NiCaGe2 in #63, (010) surface, terminated by Ge over Ca / r2SCAN meta-GGA / directionally averaged tensile surface stress -1.9 N/m
LaRuBN in P4/nmm, (110) surface, ending in half a plane of LaBN over Ru / r2SCAN meta-GGA / directionally averaged tensile surface stress 2.3 N/m